First-principles data

r²SCAN predicts that Y5In2Si2 (space group Cmce) has a mean interband ε2 from 800 to 2500 nm of 28. PBE0 gives alpha-Cs3Sb2Cl9 (space group P321) an energy of formation of -1.5 eV/atom. r²SCAN gives DyCuW2O8 (space group P-1) an elastic constant (C24) of 4.5 GPa, an elastic constant (C25) of 12.0 GPa, an elastic constant (C26) of -39.7 GPa, an elastic constant (C34) of 6.0 GPa, an elastic constant (C35) of -16.2 GPa and an elastic constant (C36) of -22.6 GPa. r²SCAN predicts that MgCdHg2Se4 (space group Cm) has a lowest optical phonon at the zone centre (negative if imaginary) of 19.53 cm⁻¹. r2SCAN+U predicts that AgCrP2O7 (space group P21/c) has a distance to the next valence band of its spin of 0.00 eV. GGA-PBEsol predicts that Ru3AlCo3 (space group R3m) (remark: not the ground state) has a density of 9.806 g/cm³, a mean distance to the nearest neighbour of 2.518 Å, a lattice constant a of 2.631 Å, a lattice constant c of 42.95 Å and a mean distance from the Al site to its 12 nearest neighbours of 2.622 Å. PBEsol+DMFT gives Ca2CuAuO4 (space group P4/mmm) a largest lasting moment of a d shell in the paramagnet of 0.064 μB, a largest instantaneous moment of a d shell of 0.828 μB and a mass enhancement of the quasiparticles of 1.089. r²SCAN gives PdHf2O5 (space group P-1) (spin-restricted) a volume of 12 Å³/atom. r²SCAN gives Co5In (space group Cmmm) a field gradient Vzz (In) of 0.63 ×10²¹ V/m², a field gradient's asymmetry (In) of 0.27, a quadrupole coupling size (In) of 11.8 MHz and a highest NQR line (In) of 1.96 MHz. r2SCAN+rVV10 with HSE06 band edges gives KH (100) grown on Si (110), fit 4 a valence offset (film less substrate) of -0.781 eV and a conduction offset (film less substrate) of 2.61 eV. r2SCAN+rVV10 gives Cs2YbMgBi2 (space group P-4m2) an energy above hull of 0.0 meV/atom, a cohesive energy of 2.54 eV/atom, a density of 6.03 g/cm³ and a formation energy with spin-orbit coupling of -0.730 eV/atom. r2SCAN+rVV10 gives BaAg2SiSe3S (space group P1) a mean Bader charge (Ag) of 0.32 e, a mean Bader charge (Ba) of 1.50 e, a mean Bader charge (Si) of 2.36 e, a mean Bader charge (Se) of -1.08 e and a mean Bader charge (S) of -1.25 e. r2SCAN+rVV10 with HSE06 band edges predicts that Si on Cu's site in stannite Cu2CdSiTe4 (space group I-42m) (in the growth that favours it most) has a formation energy with Fermi level at valence band top (charge +3) of 1.39 eV, a formation energy with Fermi level at valence band top (charge +2) of 1.56 eV, a formation energy with Fermi level at valence band top (charge +1) of 1.50 eV, a formation energy with Fermi level at valence band top (charge 0) of 2.54 eV and a formation energy with Fermi level at valence band top (charge -1) of 3.83 eV. r²SCAN gives Sc2ZnIn (space group P4/mmm) a mean Bader basin volume (Sc) of 12.9 Å³, a mean Bader basin volume (Zn) of 25.3 Å³ and a mean Bader basin volume (In) of 30.9 Å³. DD-PBE0 predicts that Ca3HfTiO7 (space group I4mm) (12 GPa) has a calculated smallest direct gap of 4.136 eV. r²SCAN gives CaAu2Ga3 (space group C2/m) a plasma frequency of 4.60 eV, a rms Fermi velocity of 6.75 ×10⁵ m/s, a resistivity times mean free path of 17.0 ×10⁻¹⁶ Ω m², a lowest plasma frequency of 3.42 eV, a highest plasma frequency of 5.82 eV and a resistivity times mean free path along best axis of 11.3 ×10⁻¹⁶ Ω m².